{"compound": "Hf6CuC4", "space_group": "Cmcm", "method": "r2SCAN", "field gradient Vzz (Cu) [×10²¹ V/m²]": -4.90, "field gradient's asymmetry (Cu)": 0.38, "quadrupole coupling size (Cu) [MHz]": 26.1, "highest NQR line (Cu) [MHz]": 13.3}
{"compound": "Rb2Co2NpS4", "space_group": "C2/m", "method": "r2SCAN", "volume [Å³ per atom]": 23.9}
{"compound": "ZnO", "space_group": "P63mc", "method": "r2SCAN", "strongest infrared line [cm-1]": 394, "strongest infrared line's intensity [km/mol]": 668, "total infrared intensity [km/mol]": 1012, "highest polar longitudinal frequency [cm-1]": 563, "expt.": "ZnO (wurtzite, P63mc): zone-centre LO phonon = 583 cm⁻¹ (E1, bulk sample, Raman spectroscopy)"}
{"compound": "Mg2AsN3", "space_group": "Cmc2_1", "method": "HLE17", "hole mass (harmonic mean over directions) [m_e]": 1.479, "median energy of the optical transitions [eV]": 8.590}
{"compound": "Cs3TlCe2Se6", "space_group": "C2/m", "method": "r2SCAN+rVV10", "mean Bader charge (Cs) [e]": 0.77, "mean Bader charge (Tl) [e]": 0.50, "mean Bader charge (Ce) [e]": 1.86, "mean Bader charge (Se) [e]": -1.09}
{"compound": "CdSnAsP", "space_group": "I2_12_12_1", "system": "As vacancy defect (v_As)", "method": "r2SCAN+rVV10 with HSE06 band edges", "unpaired electrons (charge 0)": 1, "unpaired electrons (charge -1)": 0.00}
{"compound": "Zn2Ge", "space_group": "Fm-3m", "system": "at the lattice parameters of Zn2Si", "method": "r2SCAN", "lowest optical phonon at the zone centre (negative if imaginary) [cm⁻¹]": 145.2}
{"compound": "La6CoIrPt2", "space_group": "R3", "method": "r2SCAN", "unscreened plasma energy of free electrons [eV]": 1.95, "least unscreened plasma energy over polarisations [eV]": 1.88, "lowest plasmon [eV]": 10.90, "plasmonic quality −ε1/ε2 at 633 nm": 0.14, "sunlight absorbed by an opaque piece [%]": 45, "daylight through a 10 nm film [%]": 30}